DFT results

O16 Sn7 Ti1 (Immm), substitutional Sb on the Sn site (Sb_Sn), Wyckoff position 4j (0.5, 0, 0.38); DD-RSH-CAM (remark: further charges may be stable); ε(0/1+) − Ev: 3.85 eV
alpha-As2Te3, substitutional Zr on the As site (Zr_As), site multiplicity 4, Wyckoff letter i, coordinates 0.29, 0, 0.86; HSE06 (remark: further charges may be stable); ε(1-/1+) − Ev: 0.72 eV; Ec − ε(1-/1+): 0.02 eV
orthorhombic BaTiO3, missing Ba atom (v_Ba); r2SCAN with HSE06 band edges (remark: By its imaginary polar vibration the perfect crystal would distort at 0 K, and these numbers are for the undistorted form); ε(1+/2+) − Ev: 0.73 eV; Ec − ε(1+/2+): 3.01 eV
Cl2 Hg2 O2 Sr1 (P21/c), antisite Hg on the Sr sublattice (Hg_Sr); HSE06; ε(1+/2+) − Ev: 0.08 eV; Ec − ε(1+/2+): 3.00 eV; ε(0/1+) − Ev: 0.34 eV; donor ionization energy (0/1+): 2.75 eV
Mg3 Se2 Te1 (Cc), substitutional F on the Te site (F_Te); r2SCAN+rVV10 with HSE06 band edges; ε(0/1+) − Ev: 2.44 eV; donor ionization energy (0/1+): 0.80 eV; acceptor ionization energy (1-/0): 2.69 eV; Ec − ε(1-/0): 0.56 eV
2H-AlN, substitutional Be on the Al site adjacent to a missing Al atom (Be_Al–v_Al); PBE0 (remark: Be_Al–v_Al(+2) can rearrange into a lower defect; the host may rearrange around Be_Al–v_Al(+2); Be_Al–v_Al(+1) can rearrange into a lower defect; the host may rearrange around Be_Al–v_Al(+1); Be_Al–v_Al can rearrange into a lower defect); ε(1+/2+) − Ev: 1.22 eV
Cs1 Te3 Tm1 Zn1 (Cmcm), missing Te atom (v_Te), 8f (0, 0.38, 0.55); DD-RSH-CAM (remark: further charges may be stable; 4f levels left out); ε(0/2+) − Ev: 1.02 eV; Ec − ε(0/2+): 1.44 eV
inverse perovskite Sr3GeO (Pnma), substitutional As on the Ge site (As_Ge); r2SCAN+rVV10 with HSE06 band edges (remark: further charges may be stable); ε(0/1+) − Ev: 0.73 eV; donor ionization energy (0/1+): 0.01 eV
Mg3 P2 (Ia-3), interstitial H atom (H_i); r2SCAN with HSE06 band edges; ε(1-/1+) − Ev: 1.44 eV; Ec − ε(1-/1+): 0.80 eV
B1 F2 K1 O1 (P21/c), antisite O on the F sublattice (O_F), 4e site (0.42, 0.17, 0.68); r2SCAN with HSE06 band edges (remark: further charges may be stable); ε(0/1+) − Ev: 0.78 eV; donor ionization energy (0/1+): 7.33 eV; acceptor ionization energy (1-/0): 3.23 eV; Ec − ε(1-/0): 4.88 eV
ordered In0.5Ga0.5N (Pmc21), missing N atom (v_N), on the 2b lattice site at 0.5, 0.36, 0.14; HSE06 (remark: further charges may be stable); ε(1+/2+) − Ev: 0.04 eV; Ec − ε(1+/2+): 1.54 eV; ε(0/1+) − Ev: 1.57 eV; donor ionization energy (0/1+): 0.01 eV
hexagonal La2O3 (P-3m1), substitutional N on the O site adjacent to a missing O atom (N_O–v_O); PBE0 (remark: a level of N_O–v_O may be missing); ε(2+/4+) − Ev: 2.15 eV; ε(1+/2+) − Ev: 2.37 eV; ε(0/1+) − Ev: 4.19 eV; acceptor ionization energy (1-/0): 4.70 eV; ε(2-/1-) − Ev: 5.55 eV
cubic Sc2O3, substitutional Al on the Sc site adjacent to substitutional N on the O site (Al_Sc–N_O); PBE0 (remark: Al_Sc–N_O(+5) can rearrange into a lower defect; the host may rearrange around Al_Sc–N_O(+5)); ε(4+/5+) − Ev: 0.63 eV
Sc3InS6 (R3), In on S's site, site 9b at 0.01 0.31 0.1; HSE06 (remark: further charges may be stable); ε(2+/3+) − Ev: 1.62 eV; Ec − ε(2+/3+): 0.78 eV; ε(1+/2+) − Ev: 1.64 eV; Ec − ε(1+/2+): 0.76 eV; ε(0/1+) − Ev: 2.38 eV; donor ionization energy (0/1+): 0.03 eV
WZ InP, substitutional Zr on the In site (Zr_In); HSE06 (remark: further charges may be stable); ε(0/1+) − Ev: 1.38 eV; donor ionization energy (0/1+): 0.10 eV
Cd3ZnTe4 (I-42m), Fe on Zn's site; r2SCAN+rVV10 with HSE06 band edges; ε(0/1+) − Ev: 0.45 eV; donor ionization energy (0/1+): 1.26 eV; acceptor ionization energy (1-/0): 1.64 eV; Ec − ε(1-/0): 0.07 eV
kyawthuite (BiSbO4), Sb self-interstitial (Sb_i); HSE06 (remark: further charges may be stable); ε(3+/5+) − Ev: 1.47 eV; Ec − ε(3+/5+): 2.82 eV; ε(1+/3+) − Ev: 3.35 eV; Ec − ε(1+/3+): 0.94 eV
Li1 N3 (C2/m), substitutional C on the N site (C_N), Wyckoff position 2d (0, 0.5, 0.5); r2SCAN with HSE06 band edges (remark: further charges may be stable); acceptor ionization energy (1-/0): 2.34 eV; Ec − ε(1-/0): 2.68 eV
C12H18Al2Cl6S2 (C2/c), H vacancy, site 8f at 0.05 0.51 0.22; r2SCAN+rVV10 with HSE06 band edges; ε(0/1+) − Ev: 0.10 eV; donor ionization energy (0/1+): 5.10 eV; acceptor ionization energy (1-/0): 4.36 eV; Ec − ε(1-/0): 0.83 eV
ZnIn2TeSe3 (P1), interstitial H; r2SCAN+rVV10 with HSE06 band edges; ε(1-/1+) − Ev: 1.30 eV; Ec − ε(1-/1+): 0.36 eV
Au3 Nb1 Te4 (P-43m), interstitial H atom (H_i); DD-RSH-CAM; ε(1-/1+) − Ev: 0.37 eV; Ec − ε(1-/1+): 1.30 eV
Lu2 O4 (C2/m), substitutional F on the O site (F_O), site multiplicity 4, Wyckoff letter i, coordinates 0.15, 0, 0.85; HSE06; ε(1-/1+) − Ev: 2.01 eV; Ec − ε(1-/1+): 3.91 eV
Na14Mg2Te9 (P-3), Mg vacancy; r2SCAN+rVV10 with HSE06 band edges (remark: further charges may be stable); ε(2-/1-) − Ev: 1.87 eV; Ec − ε(2-/1-): 1.16 eV
alpha-AgGaO2 (R-3m), F on O's site; HSE06 (remark: further charges may be stable); ε(0/1+) − Ev: 1.98 eV; donor ionization energy (0/1+): 0.04 eV
O6 Sc1 Y3 (Cmc21), substitutional N on the O site (N_O), site 4a: 0 0.48 0.83; r2SCAN with HSE06 band edges; acceptor ionization energy (1-/0): 2.10 eV; Ec − ε(1-/0): 3.30 eV
Ag1 In1 S4 Zn2 (I-42m), missing S atom (v_S); HSE06; ε(0/2+) − Ev: 0.89 eV; Ec − ε(0/2+): 1.28 eV
Li4GeO4 (Cmcm), Eu on Li's site, site 8g at 0.15 0.27 0.25; HSE06; ε(1+/2+) − Ev: 2.51 eV; Ec − ε(1+/2+): 3.68 eV; ε(1-/1+) − Ev: 4.91 eV; Ec − ε(1-/1+): 1.28 eV
α-SnSe (Pnma), Se on Sn's site; HSE06 (remark: further charges may be stable); ε(2-/0) − Ev: 0.72 eV; Ec − ε(2-/0): 0.33 eV
rutile SnO2 (P42/mnm), substitutional Nb on the Sn site adjacent to a missing O atom (Nb_Sn–v_O); HSE06; ε(1+/3+) − Ev: 2.27 eV; Ec − ε(1+/3+): 0.57 eV
B3 Ca4 La1 O10 (Cm), substitutional Zr on the La site (Zr_La); HSE06 (remark: further charges may be stable); ε(0/1+) − Ev: 5.36 eV; donor ionization energy (0/1+): 0.70 eV; acceptor ionization energy (1-/0): 5.62 eV; Ec − ε(1-/0): 0.44 eV; ε(3-/1-) − Ev: 5.92 eV; Ec − ε(3-/1-): 0.14 eV
N6 Ta3 Y1 (P21/m), missing N atom (v_N), 2e site (0.47, 0.25, 0.1); HSE06 (remark: further charges may be stable); ε(2+/3+) − Ev: 1.29 eV; Ec − ε(2+/3+): 0.00 eV; ε(1+/2+) − Ev: 1.29 eV; Ec − ε(1+/2+): 0.00 eV; ε(0/1+) − Ev: 1.29 eV; donor ionization energy (0/1+): 0.00 eV
MgCd4Se5 (I-4), Li on Mg's site; r2SCAN+rVV10 with HSE06 band edges; acceptor ionization energy (1-/0): 0.29 eV; Ec − ε(1-/0): 1.65 eV